Simulation summary

1. LiNbO3-type zinc metatitanate, -1.6% strain applied along the [11̄00] axis: DFT-HSE06 theoretical VBM–CBM gap 4.52 eV [observed: unstrained ZnTiO3 (R-3): band gap 3.06 eV]
2. Ag1 Cu1 F6 Ni1 [P3̄1c]: r²SCAN+U average electron effective mass 6.80 m0
3. C₉H₁₀N₄O₂ [P1̄]: r²SCAN+rVV10 E_f -0.07 eV per atom
4. K2 P2 S7 Sm1 [C2]: the study of doping limits (r²SCAN+rVV10, against HSE06's band edges) CBM energy minus n-type Fermi-level pinning energy 1.20 eV, lowest Fermi level attainable by p-type doping, referenced to the VBM 0.66 eV
5. Ga5 In1 Mg7 [Imm2]: DFT-r2SCAN interband part of Im ε(ω) at a photon energy of 3 eV 7.1, interband part of Im ε(ω) at a photon energy of 5 eV 1.6
6. Cs2 O12 Pu1 Ta3 [R3̄m]: DFT-r2SCAN distance to the convex hull 16 meV per atom, cohesive energy Ec 6.29 eV per atom, ρ_calc 6.99 g/cm3, formation energy per atom including spin-orbit coupling -2.854 eV per atom
7. Cs1 F2 I1 [P6₃/mmc]: DFT-r2SCAN directionally averaged hole effective mass (harmonic mean) 2.093 m0, C11 19.53 GPa, C12 11.89 GPa, C13 10.97 GPa, C33 14.91 GPa
8. Ba1 F7 Fe1 Zn1 [P2₁/c]: DFT-HSE06 high-frequency dielectric constant 2.44, index of refraction (n) 1.56, optical anisotropy Δn 0.022, sub-bandgap reflectance 0.048, electronic polarizability 10.2 Å³ per formula unit
9. F2 Fe2 O1 [C2/c]: r²SCAN+U average electron effective mass 0.52 m0
10. cubic perovskite BaNbO₃, (111) in-plane biaxial strain of -0.5%: DFT-PBEsol density of states within about 0.2 eV of the Fermi energy 0.244 states/eV per atom, ΔE vs. the undeformed cell 0.685 meV per atom, mean in-plane stress σ∥ (positive = tensile) -1.514 GPa
11. In3 Mg1 Na4 [P4̄m2]: DFT-r2SCAN E_f -0.19 eV per atom
12. Si₃N₄(101̄0) (P31c) grown on LaGaO₃(100) (Pnma): r²SCAN+rVV10 work of separation 3.57 J/m2, shortest interatomic distance across the interface 1.65 Å, interface dipole Δ 3.20 eV